compound	space group	functional	σ_abs/V for a small spherical nanoparticle in water at λ = 400–700 nm [μm²/μm³]	σ_abs/V for a small spherical nanoparticle in water at λ = 700–1350 nm [μm²/μm³]
Ca3Rh2Ag	P4/mmm	r2SCAN	37	4.7
ZrNiZn2	Cmcm	r2SCAN	15	5.4
ordered LiMg0.5Hg2Cd0.5	R-3m	r2SCAN	9.0	1.5
NiCu3Au4	Pmmm	r2SCAN	23	3.5
CsTa2S4	Pnnm	r2SCAN+rVV10	5.2	1.5
MoMn4Ru	F-43m	r2SCAN	8.5	3.0
BaPtAg2In4	R-3m	r2SCAN	18	4.5
Au3ZnAl	Cmcm	r2SCAN	14	2.4
Y3Ni8In	R3m	r2SCAN	17	4.4
TiCr2B2	I4/mmm	r2SCAN	10	4.2
CaNiCuAs2	I-4m2	r2SCAN	20	7.1
Hf2PdGe2	C2/m	r2SCAN	14	5.1
MgMn4GaC2	P-6m2	r2SCAN	14	5.3
BaPdPtAl2	P4/nmm	r2SCAN	31	5.1
ScCoNiIn	F-43m	r2SCAN	18	5.7
MnH2Te2	C2/m	r2SCAN+rVV10	20	8.2